According to the study of adsorption in HSE06+D4 (starting from r²SCAN's structures), the (0001) facet of calcium aluminum germanide CaAl2Ge2 (space group #164) has an energy change on oxygen adsorption using the HSE06 hybrid functional with Grimme's D4 dispersion of 0.34 eV.
At the the study of adsorption in HSE06+D4 (starting from r²SCAN's structures) level, the (0001) facet of titanium gold carbide Ti3Au3C2 (space group #194) (remark: on one of two sides that nearly tie) shows an energy change on oxygen adsorption using the HSE06 hybrid functional with Grimme's D4 dispersion of 2.91 eV.
At the the study of adsorption in HSE06+D4 (starting from r²SCAN's structures) level, the (010) facet of silver zinc gallium telluride AgZnGaTe3 (space group #8) shows an energy change on oxygen adsorption using the HSE06 hybrid functional with Grimme's D4 dispersion of 1.62 eV, an energy change on sulfur adsorption using the HSE06 hybrid functional with Grimme's D4 dispersion of 0.31 eV and a ΔE_O* − ΔE_S* at the HSE06-D4 level of 1.312 eV.